First-principles data

| crystal | space group | method | remark | result |
|---|---|---|---|---|
| Nb2O10TaV | Amm2, orthorhombic | PBEsol | - | volume of the unit cell (28 atoms) 455.9 Å³ |
| In2PdZn | Pmm2, orthorhombic | PBEsol | - | volume of the unit cell (Z = 1) 73.22 Å³ |
| Ti2Nb3N5 | C2/m | PBEsol | - | unit cell volume (Z = 2) 200.5 Å³; volume per atom 10.02 Å³ |
| Al2BiLa3O9 | P4/mmm, tetragonal | MACE-MPA-0 (machine-learned potential) | - | unit cell volume (Z = 1) 196.7 Å³; volume per atom 13.12 Å³ |
| Ge2LaNi2Zr | P-3m1, trigonal | SevenNet-0 (machine-learned potential) | - | volume of the conventional unit cell 110.9 Å³; number of atoms in the cell 6 |
| BrCuGa2Se3 | Cm, monoclinic | r2SCAN+rVV10 | - | volume of the conventional unit cell 336.8 Å³; number of formula units Z 2 |
| MoNi3 | P63/mmc, hexagonal | r²SCAN | - | volume of the conventional unit cell (8 atoms) 92.66 Å³ |
| Au10BaSr | Pmmm, orthorhombic | r²SCAN | - | conventional cell volume 261.2 Å³; number of formula units Z 1; volume per atom 21.77 Å³ |
| vanadium monoxide (VO) | P-62m, hexagonal | SevenNet-0 (machine-learned potential) | doubtful: it relaxed to a cell whose proportions differ from the given one's by over 8% | unit-cell volume 68.86 Å³; number of atoms in the cell 6; volume per atom 11.48 Å³ |
| GaMo3NZn2 | Fd-3m, cubic | r²SCAN | - | unit cell volume 1438 Å³; number of atoms in the cell 112; volume per atom 12.84 Å³ |
| Fe3Rh | Pm-3m, cubic | r²SCAN | not the ground state | unit cell volume 51.74 Å³; number of formula units Z 1; volume per atom 12.93 Å³ |
| As2S3 | C2/m | SevenNet-l3i5+D3(BJ) (machine-learned potential) | - | conventional cell volume (Z = 4) 404.1 Å³ |
| Bi2GaIn | I-42d, tetragonal | LDA | - | volume of the conventional unit cell 534.9 Å³; number of formula units Z 4 |
| ordered Sc2BiSe0.5S0.5 | I-4m2, tetragonal | r2SCAN+D3(BJ) | - | volume of the conventional unit cell (16 atoms) 365.4 Å³; volume per atom 22.84 Å³ |
| YNi4Sn | F-43m | r²SCAN | - | cell volume (24 atoms) 342.5 Å³ |
| As2Bi17 | C2/m, monoclinic | r2SCAN+rVV10 | - | unit cell volume (38 atoms) 1273 Å³ |
| Bi4Cs3H4Rb | P1, triclinic | PBEsol | - | unit cell volume 410.9 Å³; number of formula units Z 1; volume per atom 34.24 Å³ |
| Mn2O7Sc2 | Fd-3m, cubic | r²SCAN | - | cell volume V (88 atoms) 878.2 Å³ |
| Hg3Mg3Se5Te | P3m1, trigonal | r²SCAN | - | unit cell volume (Z = 1) 347.1 Å³ |
| MgV2S4 | C2/m | SOGGA | - | unit cell volume (14 atoms) 220.7 Å³; volume per atom 15.77 Å³ |
| AuCuZr4 | I422, tetragonal | r²SCAN | - | volume of the unit cell (Z = 2) 241.8 Å³ |
| Cd6Se5Te | Cm, monoclinic | PET-OMat-S (machine-learned potential) | - | cell volume 742.1 Å³; number of atoms in the cell 24 |
| WAl2Cu | P4/mmm | r²SCAN | - | unit-cell volume 56.48 Å³; number of atoms in the cell 4; volume per atom 14.12 Å³ |
| Sc2CuSiN4 | P-6m2 | PBEsol | - | volume of the conventional unit cell (Z = 1) 91.41 Å³ |